First-principles data

| formula | space group | functional | atomic volume [Å^3/atom] |
|---|---|---|---|
| NiIn2 | Fm-3m, #225 | DFT (r2SCAN) | 19.5 |